PET-OMat-S+D3(BJ) (machine-learned potential) run on aluminium chloride (R3̄c, no. 167) finished: unit-cell volume (hexagonal axes, Z = 6) = 480.6 Å³
r2SCAN+rVV10 run on Fe₃Mg₄O₇ (R3, no. 146) finished: unit-cell volume (hexagonal axes, Z = 3) = 394.4 Å³
SevenNet-l3i5 (machine-learned potential) run on Co₂IrSi₄Ti (Pm, no. 6) finished: unit-cell volume = 102.1 Å³, number of atoms in the cell = 8
DFT (PBEsol) run on Cu2PbGeS2Se2 (C2) (remark: doubtful: it relaxed to a cell whose proportions differ from the given one's by over 8%) finished: unit-cell volume = 347.9 Å³, number of atoms in the cell = 16